When TlSbO3 in No. 148 is calculated with PET-OMAD-S (machine-learned potential) (remark: doubtful: it relaxed to a cell whose proportions differ from the given one's by over 8%), the volume of the unit cell (hexagonal axes) is 673.9 Å³ and the number of atoms in the cell is 30.
When zinc blende magnesium telluride is calculated with r2SCAN+D3(BJ), the unit cell volume (8 atoms) is 265.7 Å³ and the volume per atom is 33.21 Å³.
When YGe3 in No. 63 is calculated with r2SCAN+rVV10, the unit cell volume (16 atoms) is 326.9 Å³.
When Rh3Cu5 in No. 65 is calculated with r²SCAN, the volume of the conventional unit cell is 200.5 Å³ and the number of formula units Z is 2.
When LiCa2Mg in No. 221 is calculated with r²SCAN, the cell volume V is 509.4 Å³, the number of formula units Z is 4 and the volume per atom is 31.84 Å³.
When PtNiSi2 in No. 31 is calculated with PET-OMat-S (machine-learned potential), the conventional cell volume is 110.6 Å³ and the number of formula units Z is 2.
We ran LDA on Mg2AuRh in No. 225 and found that its unit cell volume (Z = 4) is 243.2 Å³.
We ran GFN1-xTB (tight binding) on InGa3N3Sb in P3m1 and found that its unit cell volume (8 atoms) is 124.7 Å³.
We ran PBE on RbNiBr3 in P63/mmc and found that its conventional cell volume is 306.5 Å³ and its number of atoms in the cell is 10.
We ran rev-vdW-DF2 on MgZn2N2 in P-3m1 and found that its volume of the conventional unit cell (5 atoms) is 55.15 Å³.
When Ba4N2BrCl in No. 166 is calculated with r2SCAN+rVV10, the unit-cell volume (hexagonal axes) is 672.5 Å³, the number of atoms in the cell is 24 and the volume per atom is 28.02 Å³.
We ran PBE on CoAsS6 in No. 173 and found that its unit cell volume (Z = 2) is 373.0 Å³.
We ran r²SCAN on simple cubic silicon and found that its volume of the unit cell (1 atom) is 16.09 Å³ and its volume per atom is 16.09 Å³.
When HfZrAg2 in No. 35 is calculated with r2SCAN+SOC, the volume of the unit cell is 157.0 Å³ and the number of formula units Z is 2.
When 2H-tungsten disulfide is calculated with PET-OMat-S+D3(BJ) (machine-learned potential), the unit cell volume (6 atoms) is 105.8 Å³.
We ran r²SCAN on B1 beryllium oxide and found that its volume of the conventional unit cell (Z = 4) is 47.44 Å³.
We ran r2SCAN+D3(BJ)-ATM on Rh3Cu6In2Sn in C2/m and found that its volume of the unit cell is 337.6 Å³, its number of atoms in the cell is 24 and its volume per atom is 14.07 Å³.
We ran r²SCAN on Ba2MnFeO5 in No. 28 and found that its unit cell volume (18 atoms) is 255.8 Å³.
We ran r²SCAN on Nb5Mo3 in No. 123 and found that its cell volume V is 136.1 Å³, its number of formula units Z is 1 and its volume per atom is 17.01 Å³.
When NiPdAl3 in No. 164 is calculated with r²SCAN, the conventional cell volume (Z = 2) is 147.4 Å³ and the volume per atom is 14.74 Å³.
When Ti3Ag in No. 221 is calculated with EAM (force field), the unit cell volume is 71.96 Å³, the number of formula units Z is 1 and the volume per atom is 17.99 Å³.
When Si4CGe3 in P3m1 is calculated with LDA, the volume of the unit cell (8 atoms) is 144.1 Å³.
When ordered Hf0.25Ti0.75O2 in No. 115 is calculated with PBE, the unit cell volume is 125.9 Å³ and the number of atoms in the cell is 12.
When K2LiAlF6 in No. 186 is calculated with PBE, the volume of the conventional unit cell (20 atoms) is 264.8 Å³.
When Rb2KNaTe4 in No. 187 is calculated with PBE, the unit cell volume is 357.2 Å³, the number of formula units Z is 1 and the volume per atom is 44.65 Å³.
When silicon disulfide in No. 72 is calculated with HSE06, the unit cell volume (Z = 4) is 381.7 Å³ and the volume per atom is 31.81 Å³.
When ScTi2Fe3 in No. 123 is calculated with PBEsol, the unit cell volume is 78.08 Å³ and the number of atoms in the cell is 6.
We ran PBEsol on Na2Pb2S3 in No. 12 and found that its unit cell volume (Z = 2) is 395.5 Å³ and its volume per atom is 28.25 Å³.
When La4PSeS2 in No. 119 is calculated with r²SCAN, the unit cell volume is 429.6 Å³ and the number of formula units Z is 2.
We ran PBEsol on FrSeO2F in No. 11 and found that its unit cell volume (Z = 2) is 239.0 Å³.
When Pd3Cu2Au3 in Immm is calculated with r²SCAN, the volume of the conventional unit cell is 240.0 Å³, the number of atoms in the cell is 16 and the volume per atom is 15.00 Å³.
We ran r2SCAN+rVV10 on HfSTe in No. 166 and found that its unit cell volume (hexagonal axes) is 481.2 Å³ and its number of formula units Z is 6.